First-principles data

Q: What does r2SCAN give for IrBiAc2O8 (space group P-1) (calculated at 600 K)?
A: The lattice thermal conductivity κ_L is 3.1 W/(m K), the isotopically pure lattice thermal conductivity is 3.1 W/(m K), the lattice thermal conductivity at a grain size of 100 nm is 2.4 W/(m K), the phonon thermal diffusivity is 1.3 mm²/s, the C_V is 2.39 MJ/(m³ K) and the specific-heat-weighted anharmonic phonon linewidth in percent of frequency is 3.4.

Q: What does r2SCAN+rVV10 give for VW4Se10 (space group R3m) (at 300 K)?
A: The lattice thermal conductivity κ_L is 37 W/(m K), the isotopically pure lattice thermal conductivity is 40 W/(m K), the lattice thermal conductivity at a grain size of 100 nm is 14 W/(m K), the phonon thermal diffusivity is 20 mm²/s, the C_V is 1.86 MJ/(m³ K) and the specific-heat-weighted anharmonic phonon linewidth in percent of frequency is 0.34.

Q: What does r2SCAN+rVV10 give for In2SrP2 (space group P63/mmc) (calculated at 300 K)?
A: The lattice thermal conductivity κ_L in the a direction is 8.8 W/(m K), the b-direction phonon thermal conductivity k_ph is 8.8 W/(m K) and the κ_L along c is 5.8 W/(m K).

Q: What does r2SCAN give for ZnCa2PN (space group P21/m) (calculated at 300 K)?
A: The lattice thermal conductivity κ_L in the a direction is 5.1 W/(m K), the b-direction phonon thermal conductivity k_ph is 6.6 W/(m K) and the κ_L along c is 3.6 W/(m K).

Task: estimate the r2SCAN result for TiSc2CaO6 (space group R3) (calculated at 600 K).
Answer: lattice thermal conductivity κ_L in the a direction 4.0 W/(m K), b-direction phonon thermal conductivity k_ph 4.0 W/(m K) and κ_L along c 3.6 W/(m K)

Task: estimate the r2SCAN+rVV10 result for NbBa3As3O (space group Pnma) (calculated at 600 K).
Answer: lattice thermal conductivity κ_L in the a direction 1.4 W/(m K), b-direction phonon thermal conductivity k_ph 1.1 W/(m K) and κ_L along c 0.74 W/(m K)

Task: estimate the r2SCAN+rVV10 result for BiSe2 (space group C2/m) (calculated at 300 K).
Answer: lattice thermal conductivity κ_L in the a direction 1.1 W/(m K), b-direction phonon thermal conductivity k_ph 2.3 W/(m K) and κ_L along c 1.3 W/(m K)

Task: estimate the r2SCAN result for AuY3O6 (space group P-1) (calculated at 300 K).
Answer: lattice thermal conductivity κ_L in the a direction 9.8 W/(m K), b-direction phonon thermal conductivity k_ph 11 W/(m K) and κ_L along c 7.4 W/(m K)

Task: estimate the r2SCAN result for K2ZrGe2O7 (space group C2/c) (at 300 K).
Answer: lattice thermal conductivity κ_L in the a direction 2.3 W/(m K), b-direction phonon thermal conductivity k_ph 2.2 W/(m K) and κ_L along c 2.0 W/(m K)

Task: estimate the r2SCAN result for σ-AlTa2 (space group P42/mnm) (calculated at 300 K) (remark: metallic, and in good metals electrons carry most of the heat; the lattice part leaves out scattering by electrons, so may be too high).
Answer: lattice thermal conductivity κ_L 22 W/(m K), isotopically pure lattice thermal conductivity 22 W/(m K), lattice thermal conductivity at a grain size of 100 nm 10 W/(m K), phonon thermal diffusivity 9.7 mm²/s, C_V 2.25 MJ/(m³ K) and specific-heat-weighted anharmonic phonon linewidth in percent of frequency 0.34
Experimentally, AlTa2 (P42/mnm) has a thermal conductivity of 11.1 W/(m K).

Task: estimate the r2SCAN+rVV10 result for Yb(OH)2Cl (space group Pnma) (at 300 K).
Answer: lattice thermal conductivity κ_L in the a direction 2.0 W/(m K), b-direction phonon thermal conductivity k_ph 7.8 W/(m K) and κ_L along c 4.5 W/(m K)

Q: What does r2SCAN give for YKO2 (space group R-3m) (calculated at 600 K)?
A: The lattice thermal conductivity κ_L in the a direction is 5.0 W/(m K), the b-direction phonon thermal conductivity k_ph is 5.0 W/(m K) and the κ_L along c is 2.3 W/(m K).